Calculated properties

Formula  Theory  Remark  Result
amorphous Ge21Se35Sn6Te38  r2SCAN+rVV10  a learned potential made the glass  constant-volume specific heat (harmonic approximation, 100 K) 0.189 J/g·K; constant-volume specific heat (harmonic approximation, 150 K) 0.218 J/g·K; constant-volume specific heat (harmonic approximation, 200 K) 0.232 J/g·K; constant-volume specific heat (harmonic approximation, 250 K) 0.239 J/g·K; constant-volume specific heat (harmonic approximation, 300 K) 0.243 J/g·K; constant-volume specific heat (harmonic approximation, 400 K) 0.247 J/g·K
amorphous Al0.5Ta0.5O2  r2SCAN+rVV10  a learned potential made the glass  constant-volume specific heat (harmonic approximation, 500 K) 0.471 J/g·K; constant-volume specific heat (harmonic approximation, 600 K) 0.492 J/g·K
amorphous La0.58Hf0.42OxNy (N/(N+O) = 0.3)  r2SCAN+rVV10  a learned potential made the glass  constant-volume specific heat (harmonic approximation, 100 K) 0.142 J/g·K; constant-volume specific heat (harmonic approximation, 150 K) 0.197 J/g·K; constant-volume specific heat (harmonic approximation, 200 K) 0.237 J/g·K; constant-volume specific heat (harmonic approximation, 250 K) 0.265 J/g·K; constant-volume specific heat (harmonic approximation, 300 K) 0.284 J/g·K; constant-volume specific heat (harmonic approximation, 400 K) 0.307 J/g·K
amorphous Ta0.52Ti0.21Ge0.2Nb0.07O2.295  r2SCAN+rVV10  a learned potential made the glass  constant-volume specific heat (harmonic approximation, 500 K) 0.442 J/g·K; constant-volume specific heat (harmonic approximation, 600 K) 0.460 J/g·K
amorphous Ge5Se50Te45  r2SCAN+rVV10  a learned potential made the glass  constant-volume specific heat (harmonic approximation, 500 K) 0.245 J/g·K; constant-volume specific heat (harmonic approximation, 600 K) 0.246 J/g·K
amorphous Si68H32 at 1.885 g/cm³  r2SCAN+rVV10  a learned potential made the glass; the alloy has partly unmixed  constant-volume specific heat (harmonic approximation, 100 K) 0.328 J/g·K; constant-volume specific heat (harmonic approximation, 150 K) 0.509 J/g·K; constant-volume specific heat (harmonic approximation, 200 K) 0.658 J/g·K; constant-volume specific heat (harmonic approximation, 250 K) 0.771 J/g·K; constant-volume specific heat (harmonic approximation, 300 K) 0.855 J/g·K; constant-volume specific heat (harmonic approximation, 400 K) 0.963 J/g·K
amorphous Al35Sn31In20Ga14 oxide  r2SCAN+rVV10  a learned potential made the glass  constant-volume specific heat (harmonic approximation, 500 K) 0.549 J/g·K; constant-volume specific heat (harmonic approximation, 600 K) 0.571 J/g·K
amorphous Sn45In35Zr14Ge6 oxide  r2SCAN+rVV10  a learned potential made the glass  constant-volume specific heat (harmonic approximation, 100 K) 0.163 J/g·K; constant-volume specific heat (harmonic approximation, 150 K) 0.243 J/g·K; constant-volume specific heat (harmonic approximation, 200 K) 0.305 J/g·K; constant-volume specific heat (harmonic approximation, 250 K) 0.351 J/g·K; constant-volume specific heat (harmonic approximation, 300 K) 0.384 J/g·K; constant-volume specific heat (harmonic approximation, 400 K) 0.427 J/g·K
amorphous Hf0.69Sc0.16Ti0.15O1.92  r2SCAN+rVV10  a learned potential made the glass  constant-volume specific heat (harmonic approximation, 500 K) 0.386 J/g·K; constant-volume specific heat (harmonic approximation, 600 K) 0.399 J/g·K
amorphous Si–N–H (30 at.% Si, 38 at.% N and 32 at.% H, 2.522 g/cm3)  r2SCAN+rVV10  a learned potential made the glass  constant-volume specific heat (harmonic approximation, 500 K) 1.19 J/g·K; constant-volume specific heat (harmonic approximation, 600 K) 1.29 J/g·K
amorphous La0.56Al0.33Zr0.11O1.555  r2SCAN+rVV10  a learned potential made the glass  constant-volume specific heat (harmonic approximation, 100 K) 0.185 J/g·K; constant-volume specific heat (harmonic approximation, 150 K) 0.267 J/g·K; constant-volume specific heat (harmonic approximation, 200 K) 0.328 J/g·K; constant-volume specific heat (harmonic approximation, 250 K) 0.373 J/g·K; constant-volume specific heat (harmonic approximation, 300 K) 0.405 J/g·K; constant-volume specific heat (harmonic approximation, 400 K) 0.447 J/g·K
amorphous B13Co10Fe77  r²SCAN  a learned potential made the glass  constant-volume specific heat (harmonic approximation, 100 K) 0.235 J/g·K; constant-volume specific heat (harmonic approximation, 150 K) 0.330 J/g·K; constant-volume specific heat (harmonic approximation, 200 K) 0.383 J/g·K; constant-volume specific heat (harmonic approximation, 250 K) 0.416 J/g·K; constant-volume specific heat (harmonic approximation, 300 K) 0.436 J/g·K; constant-volume specific heat (harmonic approximation, 400 K) 0.459 J/g·K